hexagonal ScRhGe (P-62m, #189) | r²SCAN | formation energy from the elements -1.06 eV/atom
C4H10F4SnS2 (P21/c) | r²SCAN+D3(BJ) | formation energy from the elements -0.79 eV/atom
tetragonal BaCu2Ge2 (I4/mmm, #139) | r²SCAN | formation energy from the elements -0.34 eV/atom
tetragonal Rb2Pu2O5 (P4/mmm, #123) | r²SCAN | formation energy from the elements -2.72 eV/atom
Bi2(SO4)3 (R-3) | r²SCAN | formation energy from the elements -1.44 eV/atom; vs measured: Bi2(SO4)3 (phase not stated): formation enthalpy -2544.3 kJ/mol (298 K)
hexagonal Mg5Pd3 (P-62m, #189) | r²SCAN | formation energy from the elements -0.54 eV/atom
orthorhombic HfTa2O7 (Pnma, #62) | r²SCAN+rVV10 | formation energy from the elements -3.30 eV/atom
monoclinic ZnIn2TeS3 (P2/m, #10) | r²SCAN+rVV10 | formation energy from the elements -0.71 eV/atom
Ti3Pt3GeSi2 (Imm2) | AM05 (remark: doubtful: it includes the strain energy of another functional's geometry) | formation energy from the elements -0.94 eV/atom
rhombohedral Ni2Be17 (R-3m, #166) | r²SCAN | formation energy from the elements -0.04 eV/atom
rhombohedral Ta6V7 (R-3m, #166) | r²SCAN | formation energy from the elements -0.09 eV/atom
trigonal Cs3Ta2As4O12Cl (P-3, #147) | r²SCAN | formation energy from the elements -2.06 eV/atom
triclinic In2Sb2O5Cl2 (P-1, #2) | r²SCAN+rVV10 | formation energy from the elements -1.61 eV/atom
cubic Cd3BeTe4 (P-43m, #215) | r²SCAN+rVV10 | formation energy from the elements -0.47 eV/atom
monoclinic Rb2HfCl4Br2 (C2/m, #12) | PET-OMat-S (machine-learned potential) | formation energy from the elements -2.05 eV/atom
AuNb2Se4 (P3m1) | r²SCAN+rVV10 | formation energy from the elements -0.75 eV/atom
Sn0.238Ti0.762O2 (P4_2/mnm, #136), random-alloy phase | r²SCAN | formation energy from the elements -2.95 eV/atom
MgFe2O4 (Fd-3m) | r²SCAN+U | formation energy from the elements -2.07 eV/atom; vs measured: formation enthalpy -349.9 kcal/mol (298 K)
tetragonal Ti2NbSn (P4/mmm, #123) | optB88-vdW (remark: doubtful: it includes the strain energy of another functional's geometry) | formation energy from the elements -0.25 eV/atom
orthorhombic Pb3TiO6 (Cmc2_1, #36) | r²SCAN+rVV10 | formation energy from the elements -1.76 eV/atom
Be2CuGaTe4 (I-42m) | r²SCAN | formation energy from the elements -0.39 eV/atom
BaFe2(PO4)2 (P1) | r²SCAN+U | formation energy from the elements -2.53 eV/atom
tetragonal Pb2MnO4 (P-42_1c, #114) | rev-vdW-DF2 | formation energy from the elements -1.52 eV/atom
tetragonal BaLaO (P4/nmm, #129) | r²SCAN | formation energy from the elements -2.02 eV/atom